First-principles data

Q: What does r2SCAN+U give for ilmenite-type MnGeO$_3$ (at 300 kelvin)?
A: The frequency below which heat is carried in 100 nm grains (50%) is 101 cm-1 and the frequency below which heat is carried in 100 nm grains (90%) is 248 cm-1.

Q: What does r2SCAN meta-GGA give for ordered CuIn$_{0.5}$Ga$_{0.5}$S$_2$ (No. 121) (at 600 kelvin)?
A: The frequency below which heat is carried in 100 nm grains (50%) is 46 cm-1 and the frequency below which heat is carried in 100 nm grains (90%) is 92 cm-1.

Task: estimate the r2SCAN+rVV10 result for Sn$_2$S$_3$ (No. 11) (at 600 kelvin).
Answer: frequency below which heat is carried in 100 nm grains (50%) 41 cm-1 and frequency below which heat is carried in 100 nm grains (90%) 134 cm-1

Q: What does r2SCAN+rVV10 give for DyRbS$_2$ (No. 166) (at 300 kelvin)?
A: The frequency below which heat is carried in 100 nm grains (50%) is 65 cm-1 and the frequency below which heat is carried in 100 nm grains (90%) is 118 cm-1.